Within GAM, Co9CuPd2 (space group Immm) is found to have a unit-cell volume (24 atoms) of 291.7 Å³.
Ba2SiAs3 (space group Cmce) was studied in r2SCAN+rVV10, where its cell volume equals 1419 Å³ and its number of formula units Z equals 8.
Within rSCAN, chalcopyrite GaAlP2 is found to have a volume of the conventional unit cell of 328.4 Å³, a number of formula units Z of 4 and a volume per atom of 20.52 Å³.
SrPtZnAl2 (space group I4mm) was studied in HSE06, where its unit-cell volume equals 206.4 Å³ and its number of atoms in the cell equals 10.